DFT results

When rhombohedral Y8C3OSe4 (No. 166) is calculated with DFT (r2SCAN), the ρ_a(300 K) is 32 μΩ cm and the ρ_c(300 K) is 44 μΩ cm.